AgMnVO₄ (space group Pnma, orthorhombic) | r²SCAN+U | volume of the unit cell (28 atoms) 350.3 Å³ | volume per atom 12.51 Å³
BAl₄Sb₅ (space group I4̄, tetragonal) | DFT-LDA | volume of the unit cell 524.0 Å³ | number of atoms in the cell 20 | volume per atom 26.20 Å³
ScNiSn (space group F4̄3m, cubic) | r²SCAN+rVV10 | conventional cell volume 228.3 Å³ | number of formula units Z 4 | volume per atom 19.02 Å³
FePtNi₁₀ (space group C2/m, monoclinic) | r²SCAN | unit cell volume (24 atoms) 266.7 Å³
Cs₂MgSnS₄ (space group I4̄2m, tetragonal) | HSE | cell volume V (Z = 2) 488.4 Å³
YHfRuIr (space group I4/mmm, tetragonal) | HSEsol | unit-cell volume (16 atoms) 286.5 Å³
TaNbO₂N₂ (space group P2₁, monoclinic) | r²SCAN | volume of the unit cell 128.4 Å³ | number of formula units Z 2
SrTiPt₂Sn (space group I4̄m2, tetragonal) | PET-MAD-S 1.6 (machine-learned potential) | volume of the unit cell (Z = 2) 217.4 Å³ | volume per atom 21.74 Å³
Ca₂H₂O₂ClBr (space group P3m1, trigonal) | OFR2 | cell volume V 128.7 Å³ | number of formula units Z 1
MgNb₈C₆As₄ (space group P2/m, monoclinic) | r²SCAN | volume of the unit cell (19 atoms) 275.1 Å³
Au₃NbS₃Se (space group R3m, rhombohedral) | GGA-PBEsol (remark: doubtful) | volume of the conventional unit cell (hexagonal axes, Z = 3) 607.9 Å³
TiGeSi (space group Fdd2, orthorhombic) | GGA-PBE | volume of the unit cell 364.0 Å³ | number of atoms in the cell 24
Ba₂SnPbO₆ (space group Fm3̄m, cubic) | GGA-PBEsol | volume of the unit cell 598.3 Å³ | number of atoms in the cell 40 | volume per atom 14.96 Å³
Sc₄Ir₂Tl (space group R3̄m, rhombohedral) | r²SCAN | volume of the unit cell (hexagonal axes) 424.2 Å³ | number of formula units Z 3
InAlAsSb (space group Pmm2) | r²SCAN | volume of the conventional unit cell 229.0 Å³ | number of atoms in the cell 8
ScTaS6 (space group Pm) | PET-OMat-S+D3(BJ) (machine-learned potential) | cell volume V (Z = 1) 150.2 Å³
Pb₂Sn₂S₂TeSe (space group Pm, monoclinic) | PET-OMat-S (machine-learned potential) | volume of the unit cell 232.6 Å³ | number of formula units Z 1
KAlSi (space group P-3m1) | r²SCAN | unit cell volume (12 atoms) 379.1 Å³
LaIr₂Sn₂ (space group P4/nmm, tetragonal) | r²SCAN | unit cell volume 219.1 Å³ | number of formula units Z 2
Sc5Sb3PSe (space group Cm) | r²SCAN | unit cell volume 463.7 Å³ | number of atoms in the cell 20
In₄Bi₃SbS₈ (space group R3̄m, rhombohedral) | MACE-MPA-0 (machine-learned potential) | unit-cell volume (hexagonal axes) 1242 Å³ | number of formula units Z 3
Pd3Sn (space group P63/mmc) | r²SCAN | unit cell volume (Z = 2) 128.7 Å³
HgCdOSe (space group Pca2₁, orthorhombic) | r²SCAN | unit cell volume (16 atoms) 343.5 Å³ | volume per atom 21.47 Å³
Bi2Ru2O7 (space group Fd-3m) | r²SCAN | unit cell volume 1104 Å³ | number of atoms in the cell 88